PET-OMAD-S (machine-learned potential) gives N8SiZr5 (R-3m, no. 166) a unit cell volume (hexagonal axes, 42 atoms) of 524.4 Å³ and a volume per atom of 12.49 Å³.
HSE06 predicts that Ba2O6PbTe (I4/m, no. 87) has a cell volume V of 323.6 Å³ and a number of atoms in the cell of 20.
MACE-MPA-0 (machine-learned potential) gives AuLaO2 (R-3m, no. 166) a volume of the unit cell (hexagonal axes, Z = 3) of 235.3 Å³.
r2SCAN gives As4Mn3Rh (P2/m, no. 10) a conventional cell volume of 138.2 Å³, a number of formula units Z of 1 and a volume per atom of 17.28 Å³.